First-principles data

TiGaAl₂ [P4/mmm] was studied in r²SCAN, where its interband ε2 (3 eV) equals 15 and its interband ε2 (5 eV) equals 18.
Ag₂SnSe₃ [Cmc2₁] was studied in r²SCAN+rVV10, where its electrons per atom (filled shells, Ag 4d) equals 9.8, its band centre from the valence band top (filled shells, Ag 4d) equals -3.37 eV, its electrons per atom (filled shells, Sn 5s) equals 1.3, its band centre from the valence band top (filled shells, Sn 5s) equals -8.44 eV, its electrons per atom (filled shells, Sn 5p) equals 2.0 and its electrons per atom (filled shells, Se 4p) equals 4.7.
Ba₂ErCu₃O₆ [P4/mmm] was studied in r²SCAN+U, where its electrons per atom (filled shells, Ba 5p) equals 5.9, its band centre from the valence band top (filled shells, Ba 5p) equals -11.44 eV, its electrons per atom (filled shells, Er 5d) equals 1.2, its band centre from the valence band top (filled shells, Er 5d) equals -3.75 eV, its electrons per atom (filled shells, Cu 3d) equals 9.4 and its band centre from the valence band top (filled shells, Cu 3d) equals -3.47 eV.
Hg₈Cd₃WTe₈S₄ [Cm] was studied in r²SCAN, where its magnetic moment equals 0.00 μB/atom.
Within r²SCAN with HSE06 band edges, Si on Li's site in NaLi3SiO4 [I41/a] (site 16f at 0.03 0.09 0.56) (remark: further charges may be stable) is found to have a zero phonon line (hole capture at charge +1) of 3.61 eV, a relaxation energy (hole capture at charge +1) of 2.06 eV, a mean phonon energy (hole capture at charge +1) of 62 meV, a lower bound on the Huang Rhys factor (hole capture at charge +1) of 33.1, a classical barrier to nonradiative capture (hole capture at charge +1) of 0.29 eV and an emission peak if radiative (hole capture at charge +1) of 1.55 eV.
Rb₂ReO₂F₄ [Cmc2₁] was studied in r²SCAN, where its hole mass (along a) equals 49 m_e.
NH4CsF2 [Pnma] was studied in r²SCAN, where its distance to the next valence band equals 0.00 eV.
Within HSE, MgAg₂MnO₄ [P2/m] is found to have a shortest distance from Ag to its first shell of neighbours of 2.078 Å and a longest distance from Ag to its first shell of neighbours of 2.087 Å.
SrHf₂F₁₁ [Ibam] was studied in r²SCAN (remark: has imaginary modes; without LO-TO splitting), where its highest zone-center phonon equals 611 cm-1.
Within HSE06+D3(BJ), IrSeBr [Pmmn] is found to have a computed band gap of 0.74 eV.
Within r²SCAN, BaSrAu₂Ga₂Sn₄ [Amm2] is found to have a lowest optical phonon at the zone centre (negative if imaginary) of 46.79 cm⁻¹.
Within GGA-PBEsol, Pb₂TiBiSe₆ [R-3] (remark: doubtful: the average over energy may be far from the value at the Fermi level itself, and can even change the other way) is found to have a density of states within about 0.2 eV of the Fermi level of 0.498 states/eV per atom.
VMoSSe₃ [P3m1] (lattice parameters set to NbMoSSe₃ values) was studied in rVV10, where its lowest optical phonon at the zone centre (negative if imaginary) equals 20.66 cm⁻¹.
PbTi₃O₇ [Cm] was studied in HSE, where its volume equals 12.2 Å³/atom.
ScPd3Al2 [P4/mmm] was studied in r²SCAN, where its electrons per atom (filled shells, Sc 3d) equals 1.8, its band centre from the Fermi level (filled shells, Sc 3d) equals -2.14 eV, its electrons per atom (filled shells, Pd 4d) equals 9.3, its band centre from the Fermi level (filled shells, Pd 4d) equals -3.97 eV, its electrons per atom (filled shells, Al 3p) equals 2.2 and its band centre from the Fermi level (filled shells, Al 3p) equals -4.15 eV.
ordered AlSb₀.₅As₀.₅ [P-3m1] (m/n superlattice, m = 2, n = 2) was studied in PET-OMAD-S (machine-learned potential), where its formation energy equals -0.11 eV/atom.
Within r²SCAN with HSE06 band edges, a film of AuPb₂ on 6H-SiC(0001) (remark: this method failed its lab check) is found to have an electron barrier of 1.31 eV and a hole barrier of 1.60 eV.
Within r²SCAN, the Mössbauer signal from 119Sn nuclei in Li₂MnSnCl₆ [R3] is found to have an isomer shift against CaSnO3 or SnO2 (Sn) of 4.39 mm/s, a quadrupole splitting (Sn) of -0.12 mm/s, a field gradient Vzz (Sn) of 1.45 ×10²¹ V/m² and a field gradient's asymmetry (Sn) of 0.03.
Ti₃CuN [Cmcm] was studied in r²SCAN, where its reflectance (450 nm) equals 47 %, its reflectance (550 nm) equals 50 %, its reflectance (633 nm) equals 55 % and its reflectance (650 nm) equals 57 %.
Within r²SCAN, Gd3Si6N11 [P4bm] is found to have an electrons per atom (filled shells, N 2p) of 4.5 and a band centre from the valence band top (filled shells, N 2p) of -3.22 eV.
Within r²SCAN, TiPtAl [P6₃/mmc] is found to have a density of states within about 0.4 eV of the Fermi level of 0.680 states/eV per atom.
Within r²SCAN, Ti₂CrCoIr₂Ga₂ [P-4m2] (remark: metallic, and in good metals electrons carry most of the heat) is found to have a bulk over shear modulus of 2.00, a longitudinal sound speed of 5.42 km/s, a transverse sound speed of 2.97 km/s, a mean sound speed of 3.31 km/s, a Debye temperature of 410 K and a minimum lattice thermal conductivity of 1.1 W/(m K).
Within r²SCAN+U, CaVF₅ [C2/c] is found to have an electron density of states mass of 19 m_e, an effective density of conduction states at 300 K of 2.1e+21 per cm³, a distance to the next conduction band of its spin of 1.17 eV, a hole density of states mass of 39 m_e, an effective density of valence states at 300 K of 6.1e+21 per cm³ and a distance to the next valence band of its spin of 0.29 eV.
Within EAM (force field), Zr₂Co₂Ni [Immm] (biaxially strained by -0.8% in the (001) plane) is found to have a volume of 15.0 Å³/atom.
La₃ScO [Pm-3m] was studied in HLE17, where its density of states within about 0.4 eV of the Fermi level equals 2.176 states/eV per atom.
Cu₃SiTe₃ [P-31m] was studied in r²SCAN, where its magnetic moment equals 0.00 μB/atom.
Within r²SCAN, SrNiGeSi₂ [I4mm] is found to have a states at the Fermi level per eV per atom of its element (Sr 4d) of 0.15, a states at the Fermi level per eV per atom of its element (Ni 3d) of 0.33, a states at the Fermi level per eV per atom of its element (Ge 4s) of 0.020, a states at the Fermi level per eV per atom of its element (Ge 4p) of 0.34 and a states at the Fermi level per eV per atom of its element (Si 3p) of 0.24.
A silicon-on-phosphorus substitution (SiP) in ZnP₄ [P4₁2₁2] (8b position, fractional coordinates 0.07, 0.68, 0.8, optimal growth conditions for forming the defect) was studied in r²SCAN with HSE06 band edges, where its formation energy with Fermi level at valence band top (charge 0) equals 1.56 eV and its formation energy with Fermi level at valence band top (charge -1) equals 1.57 eV.
Within r²SCAN, Fe₆₅Si₆₃ [Pm-3m] is found to have a volume of 10.1 Å³/atom.
brownmillerite-type Ca₂FeGaO₅ was studied in r²SCAN+U, where its largest spin moment within a sphere equals 3.90 μB, its mean spin splitting in the top 1 eV of filled states equals 0.001 eV, its mean spin splitting in the bottom 1 eV of empty states equals 0.003 eV and its best other order less best altermagnet equals 2.3 meV per magnetic atom.
Within vdW-DF, a neutral Ge vacancy in Cu2MnGeS4 [Pmn21] (32-atom cell, from the pure elements) (remark: doubtful: it includes the strain energy of another functional's geometry) is found to have a formation energy of 1.76 eV.
A (11-20) slab of ordered Mg₀.₂₅Hg₀.₇₅Te [R3m] (film 4.6 angstroms in thickness) was studied in HSE (remark: doubtful: it includes the strain energy of another functional's geometry), where its surface energy equals 0.14 J/m2.